We ran DFT-r2SCAN on Zr2Ni3CuAl2 [P3m1] and found that its permittivity at 633 nm (ε1) is 11 and its permittivity at 633 nm (ε2) is 16. Experimentally, MgTe (P63mc) has a formation enthalpy of -209.3 kJ/mol (wurtzite, 298 K). When wurtzite MgTe [P6₃mc, no. 186] is calculated with DFT-r2SCAN, the formation energy is -1.06 eV/atom. Measurements on VGdO4 (I41/amd) find a Néel temperature of 2.4 K (zircon type). We ran DFT-r2SCAN on zircon-type VGdO₄ and found that its Neel temperature is 3.4 K, its mean field temperature is 5.0 K, its Curie Weiss temperature is -4.7 K, its magnon bandwidth is 0.40 meV, its fastest magnon speed is 0.14 km/s and its slowest magnon speed is 0.11 km/s. We ran DFT-r2SCAN on BiIn₆Zn [C2/m, no. 12] and found that its plasma frequency is 7.35 eV, its rms Fermi velocity is 11.2 ×10⁵ m/s, its resistivity times mean free path is 10.8 ×10⁻¹⁶ Ω m², its lowest plasma frequency is 6.81 eV, its highest plasma frequency is 7.64 eV and its resistivity times mean free path along best axis is 9.89 ×10⁻¹⁶ Ω m².